DFT results

beta-BaHfP2O8, N replacing O (N(O)), site 6i at 0.18 0.82 0.33 by r²SCAN with HSE06 band edges (remark: The perfect crystal gains by a distortion that a defect or a carrier set off in another calculation, so it is probably unstable at 0 K, and these numbers are for the undistorted form) → ZPL of the conduction-band-to-defect transition (initial charge state 0) 3.77 eV
AuPt2Ca3 (Cmmm) by r2SCAN meta-GGA → mean atomic volume 21.7 A^3/atom
scandium oxyorthosilicate (Pnma) by DFT (PBEsol) → median of the optical transition energies 8.486 eV
Pt2PdSrO6 (Cmmm) by r2SCAN meta-GGA (remark: without LO-TO splitting) → ω_max(Γ) 674 cm^-1
Cu2Pt5Pd (I4/mmm) by PET-OMat-S (machine-learned potential) → G_Hill 63.20 GPa, E_VRH 172.2 GPa, maximum zone-centre phonon frequency ω_max of the modelled cell 227.9 cm^-1, ΔH_mix relative to Pd3Cu (Pm-3m) and Pt3Cu (Pm-3m) -4.424 meV per atom, Poisson's ratio (Voigt–Reuss–Hill average) 0.362, longitudinal wave speed cL in a polycrystal 4.138 km s⁻¹
Ba2Pt6BAs (R-3m) by r2SCAN meta-GGA → imaginary dielectric function ε2 (interband only) at 0.5 eV 93, imaginary dielectric function ε2 (interband only) at 0.75 eV 38, imaginary dielectric function ε2 (interband only) at 1 eV 25, imaginary dielectric function ε2 (interband only) at 1.25 eV 22, imaginary dielectric function ε2 (interband only) at 1.5 eV 20, imaginary dielectric function ε2 (interband only) at 2 eV 21
Pb2RbCsSTe2 (Cm), +5.4% shear strain between [001] and [010] by DFT (PBEsol) → lowest optical-branch frequency at the BZ center (negative for an imaginary mode) 17.12 cm^-1
P6_3/mmc YCuO2(11-22) deposited on Pbcm CaNb2O4(100), coincidence cell 2 by r²SCAN+rVV10 → work per unit area to separate the interface into two free surfaces 1.83 J/m², minimum distance across the interface d_min 2.09 angstrom, interface dipole barrier -0.0860 eV
BaSrMg2Sn2 (P-3m1) by r2SCAN meta-GGA → absolute value of the nuclear quadrupole coupling constant of strontium 4.79 MHz, position of the highest-frequency peak in the strontium NQR spectrum 0.799 MHz, Vzz(Mg) 2.70 ×10²¹ V/m², EFG asymmetry parameter η at the Mg site 0.00, absolute value of the nuclear quadrupole coupling constant of magnesium 13.0 MHz, position of the highest-frequency peak in the magnesium NQR spectrum 3.89 MHz
Al5La4Ca (P4/mmm) by r2SCAN meta-GGA → per-atom electron population of the occupied La(5d) states 2.3, normalized first moment of the occupied La 5d projected density of states about EF -1.83 eV, per-atom electron population of the occupied La(4f) states 0.2, normalized first moment of the occupied La 4f projected density of states about EF -0.96 eV, per-atom electron population of the occupied Al(3p) states 2.1, normalized first moment of the occupied Al 3p projected density of states about EF -1.43 eV
CsRb3I8 (Cm) by DFT (PBEsol) (remark: without LO-TO splitting) → ω_max(Γ) 151 cm^-1
In4ZnPd (101) surface (P4/mmm), 3.7 Å film by PET-OMat-S (machine-learned potential) → γ_surf 0.48 J/m²
Sn2GeO6 (P4_2/mnm), temperature: 300 by Boltzmann equation in PET-MAD, on a structure that the potential relaxed and DFT didn't → off-diagonal share of the lattice thermal conductivity at 300 K in an MLIP-based BTE calculation 1.38 %, four-phonon scattering rate normalized to the total rate for heat-carrying phonons at 300 K (BTE with MLP force constants) 3.3 %, Λ50 at 300 K (phonon BTE, MLIP) 68.7 nm, 300 K lattice thermal conductivity (LTC) along a from the Peierls–Boltzmann equation using a machine-learned potential 27.30 W/m-K, bb component of the lattice thermal conductivity tensor at 300 K (BTE with MLIP force constants) 27.30 W/m-K, lattice thermal conductivity along [001] at 300 K obtained by solving the BTE with MLIP force constants 29.84 W/m-K
Sn5CdS6 (C2/m) by BEEF-vdW (remark: doubtful) → harmonic average of the effective mass of holes over crystal directions 0.277 m0
In2AuNi (R3m) by HSE06 hybrid DFT → density of states within about 0.2 eV of the Fermi energy 0.397 states/eV per atom, ⟨vF⟩ 7.597 10⁵ m/s
Pd5Ni (P4/mmm), (110) surface, 5.8 Å film by PBEsol+DMFT → maximum PM-phase persistent d-shell moment 0.846 μ_B, highest instantaneous on-site magnetic moment of the d electrons 1.067 μ_B
C7H7Ag2BrO8S (P-1) by r²SCAN+rVV10 → ⟨q_Bader⟩(Ag) 0.70 e, ⟨q_Bader⟩(H) 0.49 e, ⟨q_Bader⟩(C) 0.30 e, ⟨q_Bader⟩(O) -1.29 e, ⟨q_Bader⟩(S) 3.42 e, ⟨q_Bader⟩(Br) -0.04 e
hexagonal SnPt by r2SCAN meta-GGA → real part of the dielectric function at 633 nm -8.3, dielectric loss factor ε″ at 633 nm wavelength 12
Cs2ZnCdAs2 (P-4m2) by r2SCAN meta-GGA (remark: doubtful: the gap is so narrow that the bands may be inverted) → harmonic average of the effective mass of holes over crystal directions 0.463 m0
VCsSe2 (C2/c) by DFT-LDA → magnetic moment 0.18 Bohr magnetons per atom
Fm-3m HfC(100) deposited on Fm-3m LaTe(100) by r²SCAN+rVV10 → work per unit area to separate the interface into two free surfaces 1.23 J/m², minimum distance across the interface d_min 2.65 angstrom, work function of the film minus that of the substrate 1.36 eV
ordered Hg0.125Cd0.875Te (F-43m), antisite Te on the Hg sublattice (Te(Hg)), in the growth that favours it most by r²SCAN+rVV10 with HSE06 band edges (remark: further charges may be stable) → formation energy with the Fermi level at midgap 1.44 eV
MnLaSb2 (P4/nmm) by r²SCAN+rVV10 → electronic density of states at the Fermi level N(EF) 0.24 per eV per atom
AgCa2N (Cmcm) by optB88-vdW (remark: doubtful: it includes the strain energy of another functional's geometry) → E_f -0.82 eV/atom